Simulation summary

| Formula | Space group | System | Functional | Remark | Result |
|---|---|---|---|---|---|
| tetragonal TiZn2Si | P4/mmm, No. 123 | - | DFT (r2SCAN) | - | ρλ figure of merit for basal-plane transport 13.35 10⁻¹⁶ Ω m²; ρ × λ parallel to the c axis 18.98 10⁻¹⁶ Ω m² |
| LaMg2Rh2 | P4/mbm | - | DFT (r2SCAN) | - | g(E_F) 0.30 per eV per atom |
| MnFe4CoRh2 | P4/nmm | (113) surface | DFT (r2SCAN) | - | γ_surf 2.40 J/m² |
| rhombohedral Ba3Pt2O9 | R-3c, No. 167 | - | DFT (r2SCAN) | - | shear modulus G 36.6 GPa; Young's modulus 95.9 GPa; Poisson's ratio σ 0.31; ρ 7.76 g/cm^3; hydrostatic bulk modulus 84.5 GPa; elastic anisotropy index Aᵁ 0.46 |
| monoclinic MgPdSn3 | C2/m, No. 12 | - | DFT (r2SCAN) | - | C46 -2.2 GPa |
| bilayer with WSe2 on top of MoSeTe | - | - | HSE06 with r2SCAN's spin-orbit shift | - | calculated band gap E_g of MoSeTe 1.59 eV; calculated band gap E_g of WSe2 1.72 eV |
| orthorhombic HoPt2Si(100) surface | Pnma, No. 62 | Ho-terminated, with Si beneath | DFT (r2SCAN) | - | isotropic part of the surface stress tensor (positive for tension) 1.8 N/m |
| Sc3Au2Ga3 | P-62m | - | DFT (r2SCAN) | - | occupation n_4p per Ga atom 2.4; gallium 4p band centre (filled states only, Fermi level at zero) -2.79 eV |
| trigonal ZrTiS2Se2 | P3m1, No. 156 | - | DFT (LDA) | doubtful: the gap is so narrow that the bands may be crossed or inverted | calculated direct band gap 0.159 eV |
| tetragonal CaCuF4 | I4/mcm, No. 140 | - | DFT (r2SCAN) | - | hull distance 0.0 meV per atom; energy of cohesion 4.64 eV/atom; ρ 3.99 g/cm^3 |
| Nd(HSeO3)(SeO3)·2H2O | P212121 | - | hybrid DFT (HSE06) | 4f levels left out | calculated E_g 6.04 eV |
| monoclinic EuSn(PO4)2 | C2/m, No. 12 | - | DFT (r2SCAN) | - | principal EFG component V_zz at the Eu site -17.9 ×10²¹ V/m²; EFG asymmetry (Eu) 0.40; absolute value of eQV_zz/h at the europium nucleus 391 MHz; position of the highest-frequency peak in the europium NQR spectrum 114 MHz; principal EFG component V_zz at the Sn site -5.31 ×10²¹ V/m²; EFG asymmetry (Sn) 0.22 |